Computed values

* Cs2 Ge2 S5 in C2/c, #15: r²SCAN r2SCAN band gap before spin-orbit correction 2.99 eV